First-principles data

r2SCAN+U gives the barium cobalt vanadium oxide BaCoV2O8 (space group P-3) (for T = 600 K) a lattice thermal conductivity of 1.7 W/(m·K), an isotopically pure lattice thermal conductivity of 1.7 W/(m·K), a κL at 100 nm grain size of 1.5 W/(m·K), a lattice thermal diffusivity αL of 0.60 mm²/s, a CV of 2.77 MJ/(m³ K) and a heat-capacity-weighted anharmonic linewidth-to-frequency ratio in percent of 5.4.
r2SCAN+rVV10 gives the barium telluride BaTe (space group P63/mmc) a hole eff. mass (ab plane) of 1.6 m₀ and an effective hole mass along the crystallographic c axis of 0.16 m₀.
r2SCAN gives As3 S4 Y8 (space group C2/m) a reflectance (λ = 450 nm) of 22 %, a reflectance (λ = 550 nm) of 24 %, a reflectance (λ = 633 nm) of 36 % and a reflectance (λ = 650 nm) of 40 %.
r2SCAN+rVV10 with HSE06 band edges predicts that P substituting for S (PS) in I-Cu2WS4 has a trap level Et − Ev (1+/0) of 0.26 eV, a trap depth Ec − Et (1+/0) of 2.07 eV, a trap level Et − Ev (0/1-) of 1.23 eV and a trap depth Ec − Et (0/1-) of 1.10 eV.